Computed values

formula & symmetry & theory & result \\
\hline
Hg5Pb2SeTe6 & No. 160 & PBEsol & unit cell volume (hexagonal axes) 1182 Å³; number of formula units Z 3 \\
Hf4Mo & No. 12 & PBEsol & cell volume V 200.9 Å³; number of formula units Z 2; volume per atom 20.09 Å³ \\